DFT (r2SCAN) run on BaZn2F6 (No. 12) finished: EFG tensor eigenvalue V_zz for Ba = 10.6 ×10²¹ V/m², (V_xx − V_yy)/V_zz at the Ba site = 0.37, magnitude of e²qQ/h at the Ba site = 60.5 MHz, max. NQR freq. (Ba) = 31.0 MHz, EFG tensor eigenvalue V_zz for Zn = 3.96 ×10²¹ V/m², (V_xx − V_yy)/V_zz at the Zn site = 0.72
DFT (r2SCAN) run on LaNiScS3 (P21/m) finished: EFG tensor eigenvalue V_zz for La = 7.52 ×10²¹ V/m², (V_xx − V_yy)/V_zz at the La site = 0.21, magnitude of e²qQ/h at the La site = 37.4 MHz, max. NQR freq. (La) = 7.99 MHz, EFG tensor eigenvalue V_zz for Ni = 0.51 ×10²¹ V/m², (V_xx − V_yy)/V_zz at the Ni site = 0.51
r2SCAN+rVV10 run on Rb2AuSbBr6 (No. 1) finished: EFG tensor eigenvalue V_zz for Sb = 3.66 ×10²¹ V/m², (V_xx − V_yy)/V_zz at the Sb site = 0.43, magnitude of e²qQ/h at the Sb site = 48.1 MHz, max. NQR freq. (Sb) = 13.9 MHz
DFT (r2SCAN) run on Pt3Cu2 (No. 166) finished: EFG tensor eigenvalue V_zz for Cu = -2.08 ×10²¹ V/m², (V_xx − V_yy)/V_zz at the Cu site = 0.00, magnitude of e²qQ/h at the Cu site = 11.0 MHz, max. NQR freq. (Cu) = 5.52 MHz
r2SCAN+rVV10 run on BaAgBiSe3 (No. 11) finished: EFG tensor eigenvalue V_zz for Bi = -10.8 ×10²¹ V/m², (V_xx − V_yy)/V_zz at the Bi site = 0.10, magnitude of e²qQ/h at the Bi site = 110 MHz, max. NQR freq. (Bi) = 18.4 MHz
DFT (r2SCAN) run on Ca3NiP4 (Immm) finished: EFG tensor eigenvalue V_zz for Ni = -9.20 ×10²¹ V/m², (V_xx − V_yy)/V_zz at the Ni site = 0.10, magnitude of e²qQ/h at the Ni site = 36.0 MHz, max. NQR freq. (Ni) = 18.0 MHz, EFG tensor eigenvalue V_zz for P = 9.36 ×10²¹ V/m², (V_xx − V_yy)/V_zz at the P site = 0.58
r2SCAN+rVV10 run on Cs3ScAs2 (No. 72) finished: EFG tensor eigenvalue V_zz for Sc = -2.82 ×10²¹ V/m², (V_xx − V_yy)/V_zz at the Sc site = 0.36, magnitude of e²qQ/h at the Sc site = 15.0 MHz, max. NQR freq. (Sc) = 3.17 MHz, EFG tensor eigenvalue V_zz for As = 4.67 ×10²¹ V/m², (V_xx − V_yy)/V_zz at the As site = 0.29
DFT (r2SCAN) run on Na2LuMoO4(PO4) (No. 73) finished: EFG tensor eigenvalue V_zz for Na = -1.58 ×10²¹ V/m², (V_xx − V_yy)/V_zz at the Na site = 0.49, magnitude of e²qQ/h at the Na site = 3.98 MHz, max. NQR freq. (Na) = 2.07 MHz, EFG tensor eigenvalue V_zz for Lu = -6.67 ×10²¹ V/m², (V_xx − V_yy)/V_zz at the Lu site = 1
r2SCAN+rVV10 run on C3H3AgN2O3S (No. 14) finished: EFG tensor eigenvalue V_zz for S = -0.72 ×10²¹ V/m², (V_xx − V_yy)/V_zz at the S site = 0.86, magnitude of e²qQ/h at the S site = 1.22 MHz, max. NQR freq. (S) = 0.679 MHz
DFT (r2SCAN) run on Sr2IrAl2 (No. 166) finished: EFG tensor eigenvalue V_zz for Al = 4.36 ×10²¹ V/m², (V_xx − V_yy)/V_zz at the Al site = 0.00, magnitude of e²qQ/h at the Al site = 15.4 MHz, max. NQR freq. (Al) = 4.63 MHz
DFT (r2SCAN) run on YTiSn (P4/nmm) finished: EFG tensor eigenvalue V_zz for Y = -3.06 ×10²¹ V/m², (V_xx − V_yy)/V_zz at the Y site = 0.00, EFG tensor eigenvalue V_zz for Ti = -0.09 ×10²¹ V/m², (V_xx − V_yy)/V_zz at the Ti site = 0.00, magnitude of e²qQ/h at the Ti site = 0.513 MHz, max. NQR freq. (Ti) = 0.110 MHz
DFT (r2SCAN) run on CaIrInSn (No. 12) finished: EFG tensor eigenvalue V_zz for Ca = -3.61 ×10²¹ V/m², (V_xx − V_yy)/V_zz at the Ca site = 0.90, magnitude of e²qQ/h at the Ca site = 3.56 MHz, max. NQR freq. (Ca) = 0.695 MHz, EFG tensor eigenvalue V_zz for In = 10.5 ×10²¹ V/m², (V_xx − V_yy)/V_zz at the In site = 0.19
DFT (r2SCAN) run on Y2ZrNi2 (No. 71) finished: EFG tensor eigenvalue V_zz for Y = -1.21 ×10²¹ V/m², (V_xx − V_yy)/V_zz at the Y site = 0.32, EFG tensor eigenvalue V_zz for Zr = 7.42 ×10²¹ V/m², (V_xx − V_yy)/V_zz at the Zr site = 0.39, magnitude of e²qQ/h at the Zr site = 31.6 MHz, max. NQR freq. (Zr) = 9.20 MHz
DFT (r2SCAN) run on SrAgSi (P-6m2) finished: EFG tensor eigenvalue V_zz for Sr = -2.99 ×10²¹ V/m², (V_xx − V_yy)/V_zz at the Sr site = 0.00, magnitude of e²qQ/h at the Sr site = 22.0 MHz, max. NQR freq. (Sr) = 3.67 MHz, EFG tensor eigenvalue V_zz for Ag = 15.4 ×10²¹ V/m², (V_xx − V_yy)/V_zz at the Ag site = 0.00
DFT (r2SCAN) run on CaSiB (P-6m2) finished: EFG tensor eigenvalue V_zz for B = 0.46 ×10²¹ V/m², (V_xx − V_yy)/V_zz at the B site = 0.00, magnitude of e²qQ/h at the B site = 0.453 MHz, max. NQR freq. (B) = 0.226 MHz
DFT (r2SCAN) run on Zr8Co2RhCu (No. 21) finished: EFG tensor eigenvalue V_zz for Rh = -10.5 ×10²¹ V/m², (V_xx − V_yy)/V_zz at the Rh site = 0.26, EFG tensor eigenvalue V_zz for Cu = -0.41 ×10²¹ V/m², (V_xx − V_yy)/V_zz at the Cu site = 0.02, magnitude of e²qQ/h at the Cu site = 2.16 MHz, max. NQR freq. (Cu) = 1.08 MHz